DFT results

Calculations on AgCoO₄P (P1̄) with r2SCAN+U yield a specific isochoric heat capacity cv at T = 298 K of 0.476 kJ/(kg K).
With TASK, we obtain for Co₄LuV (F4̄3m) an electronic density of states near the Fermi level (within about 0.4 eV) of 1.119 states/eV per atom, a near-EF spin polarization of -18.92 % and a maximum spin magnetic moment on a single atom of 2.158 μB.
With r2SCAN+rVV10, we obtain for C13H15NO4 (P-1) an elastic constant C11 of 16.0 GPa, an elastic constant C12 of 7.1 GPa, an elastic constant C13 of 8.1 GPa, an elastic constant C22 of 27.4 GPa, an elastic constant C23 of 9.9 GPa and an elastic constant C33 of 26.2 GPa.
Calculations on In₃PaSe₆Sr₂ (C2/m) with r2SCAN with spin–orbit coupling yield an energy separation of the spin-split valence bands of 0.00 meV, a coefficient α of the SOC-induced valence-band spin splitting of 0.00 eV Å, a conduction-band spin splitting Δc of 0.00 meV and a SOC-induced spin-splitting parameter α (conduction band) of 0.00 eV Å.
Calculations on Br₇Pu₂Tl₂ (Cmmm) with r2SCAN+U yield an atomic volume of 35.9 Å3/atom.
Calculations on La6SnSe3S2 (C2/m) with r2SCAN+rVV10 yield a mean Bader charge on lanthanum atoms of 1.55 e, a mean Bader charge on tin atoms of -1.75 e, a mean Bader charge on selenium atoms of -1.47 e and a mean Bader charge on sulfur atoms of -1.58 e.
Calculations on Al₂Cu₄In₂S₆SeTe (P1) (at a pressure of 1 GPa) with PBEsol yield an atomic volume of 20.5 Å3/atom.
Calculations on Rh₇Sc (Fm3̄m) with r²SCAN yield an ε1 at 633 nm of -29 and an absorptive part ε2 of the complex permittivity for 633 nm light of 25.
Calculations on SnV₃ (Cmcm) with r²SCAN yield an E_f of -0.10 eV atom⁻¹. As measured, SnV3 (cubic, Pm-3n) has a formation enthalpy of -66.9 kJ/mol (298 K).
Calculations on GeS₂V (P6₃/mmc) with r²SCAN yield a volume-specific absorption cross-section σ_abs/V of a small sphere in H₂O (400–700 nm) of 18 μm²/μm³ and a volume-specific absorption cross-section σ_abs/V of a small sphere in H₂O (700–1350 nm) of 5.6 μm²/μm³.
With HSE06, we obtain for KMo₂O₈V (C2/c) a calculated VBM–CBM gap of 2.58 eV.
Calculations on the CaTiO₃/BiGa₀.₅Al₀.₅O₃ heterojunction on a (001) SrTiO₃ substrate with a dielectric-dependent hybrid with spin–orbit coupling (remark: this method failed a lab check: barrier for electrons) yield a conduction-band offset (second layer minus the first layer) of -0.234 eV.
Calculations on HfVNi2Ge2 (Pmm2) (1 + 1 superlattice) with PBEsol yield a 589 nm reflectivity of 50.98 %, a 589 nm refractive index of 3.749, a 193 nm refractive index of 1.688 and an optical extinction coefficient at a wavelength of 193 nm of 2.286.
With r²SCAN, we obtain for Ba₂BiInPd₆ (C2/m) a nearest-neighbour bond length d(Pd–In) of 2.67 Å, a nearest-neighbour bond length d(Pd–Bi) of 2.70 Å and a nearest-neighbour bond length d(Ba–Pd) of 3.35 Å.
With r2SCAN with spin–orbit coupling, we obtain for electron transport in O₇S₂Sr (P1̄) a thermoelectric power at 300 K and a carrier density of 1e+18 cm⁻³ of -434 μV K⁻¹, a thermoelectric power at 300 K and a carrier density of 1e+19 cm⁻³ of -241 μV K⁻¹ and a thermoelectric power at 300 K and a carrier density of 1e+20 cm⁻³ of -85 μV K⁻¹.
With r²SCAN, we obtain for GaLaRh₂Si (P4/nmm) (remark: metallic, and in good metals electrons carry most of the heat) a bulk modulus divided by modulus of rigidity of 3.39, a vl of 4.90 km/s, a shear wave velocity of 2.26 km/s, a Debye velocity of 2.54 km/s, a T_Debye of 288 K and an amorphous limit of the lattice thermal conductivity of 0.76 W/mK.
With HSE06 with spin–orbit coupling, we obtain for the Al₀.₃₁₂₅Ga₀.₆₈₇₅As₀.₄₃₇₅Sb₀.₅₆₂₅/Al₀.₃₁₂₅In₀.₆₈₇₅As heterojunction on a (001) InP substrate a conduction-band offset (second layer minus the first layer) of -0.553 eV, a valence-band offset (first layer minus the second layer) of 0.429 eV, a calculated Eg(first layer) of 1.127 eV and a calculated Eg(second layer) of 1.003 eV.
Calculations on ErFe₅P₃ (Pnma) with r²SCAN yield an E_f of -0.63 eV atom⁻¹.
With r2SCAN+rVV10, we obtain for Ag₂CdP₂S₆ (C2/c) a root-mean-square displacement of Ag along one axis at 0 K of 0.056 Å, a root-mean-square displacement of Cd along one axis at 0 K of 0.047 Å, a root-mean-square displacement of P along one axis at 0 K of 0.047 Å and a root-mean-square displacement of S along one axis at 0 K of 0.055 Å.
Calculations on BrF₄Pb₂Tl (P4/mmm) with r²SCAN yield an E_f of -2.11 eV atom⁻¹.
With r²SCAN, we obtain for ZrPd6Sb (P4/mmm) a magnitude of the Sb quadrupole coupling constant of 26.0 MHz and a highest zero-field quadrupole resonance frequency of the Sb nuclei of 7.81 MHz.
With r²SCAN, we obtain for Ge₄HfNi₄Sc₂ (Immm) a Fermi-level DOS projected onto Sc 3d orbitals (per eV per Sc atom) of 0.56, a Fermi-level DOS projected onto Hf 5d orbitals (per eV per Hf atom) of 0.91, a Fermi-level DOS projected onto Ni 3d orbitals (per eV per Ni atom) of 0.78, a Fermi-level DOS projected onto Ge 4s orbitals (per eV per Ge atom) of 0.016 and a Fermi-level DOS projected onto Ge 4p orbitals (per eV per Ge atom) of 0.31.
Calculations on BiIn₂MoO₈ (Cmmm) with r²SCAN yield a luminous transmittance of a 10 nm thick film of 79 %, a spectral width of the indefinite-permittivity range of 0.99 eV and an average imaginary part of the interband relative permittivity (800–2500 nm) of 0.08.
With HSE06, we obtain for Cu3Mn4O12 (Im-3) a calculated minimum direct band gap of 0.95 eV.